Q: What does r2SCAN give for Sc5TiRu6 (space group Cmmm)?
A: The formation energy is -0.61 eV/atom.

Q: What does LDA give for Ca3ZrSi2O9 (space group P21/c)?
A: The formation energy is -3.48 eV/atom.

Q: What does r2SCAN give for Au<sub>6</sub>Zn<sub>8</sub>Ga (space group No. 148)?
A: The formation energy is -0.21 eV/atom.

Q: What does WC give for YSc<sub>2</sub>Al (space group No. 99) (remark: doubtful: it includes the strain energy of another functional's geometry)?
A: The formation energy is -0.19 eV/atom.

Q: What does LDA give for ScYAl2N4 (space group P2/m) (remark: doubtful: it includes the strain energy of another functional's geometry)?
A: The formation energy is -1.95 eV/atom.

Q: What does r2SCAN give for Fe2Co3Ge (space group P-3m1)?
A: The formation energy is -0.20 eV/atom.

Q: What does r2SCAN+rVV10 give for C<sub>14</sub>H<sub>7</sub>N<sub>3</sub>O<sub>6</sub> (space group No. 13)?
A: The formation energy is -0.15 eV/atom.

Task: estimate the r2SCAN result for WZnAl<sub>2</sub> (space group No. 139).
Answer: formation energy -0.15 eV/atom

Task: estimate the r2SCAN result for a random alloy of CoAl0.5Zr0.5 (space group Pm-3m).
Answer: formation energy -0.38 eV/atom

Task: estimate the r2SCAN+rVV10 result for C<sub>14</sub>H<sub>12</sub>O<sub>8</sub>S<sub>4</sub> (space group No. 2).
Answer: formation energy -0.34 eV/atom

Q: What does r2SCAN+rVV10 give for Ba<sub>3</sub>Mg<sub>2</sub>P<sub>4</sub> (space group No. 12)?
A: The formation energy is -1.18 eV/atom.

Task: estimate the r2SCAN result for Li<sub>2</sub>PbHfF<sub>8</sub> (space group No. 82).
Answer: formation energy -3.42 eV/atom

Task: estimate the r2SCAN result for InNbO3 (space group Pm-3m).
Answer: formation energy -2.15 eV/atom

Q: What does vdW-DF-cx give for zircon GdVO<sub>4</sub>?
A: The formation energy is -3.11 eV/atom.

Task: estimate the r2SCAN result for Ba<sub>3</sub>La<sub>4</sub>O<sub>9</sub> (space group No. 146).
Answer: formation energy -3.29 eV/atom

Task: estimate the r2SCAN result for La<sub>3</sub>B<sub>2</sub>N<sub>3</sub> (space group No. 10).
Answer: formation energy -1.32 eV/atom

Q: What does r2SCAN give for Pd6Sn2S (space group P-62m)?
A: The formation energy is -0.41 eV/atom.

Q: What does r2SCAN give for NaErW2O8 (space group I-4)?
A: The formation energy is -2.75 eV/atom.

When CaAl2 (Fd-3m) is measured, the formation enthalpy is -100 kJ/mol, or -0.346 eV/atom.
Q: What does MS2 give for MgCu2-type CaAl<sub>2</sub>?
A: The formation energy is -0.32 eV/atom.

Task: estimate the r2SCAN+rVV10 result for C9H16O4 (space group C2/c).
Answer: formation energy -0.45 eV/atom

Q: What does r2SCAN give for V<sub>7</sub>Si<sub>16</sub> (space group No. 22)?
A: The formation energy is -0.35 eV/atom.

Task: estimate the r2SCAN+U result for Rb2Np3ZrO12 (space group R-3m).
Answer: formation energy -2.94 eV/atom

Task: estimate the r2SCAN result for SrZn<sub>2</sub>F<sub>6</sub> (space group No. 162).
Answer: formation energy -3.13 eV/atom

Task: estimate the r2SCAN result for CsCe<sub>12</sub>O<sub>24</sub> (space group No. 148).
Answer: formation energy -3.53 eV/atom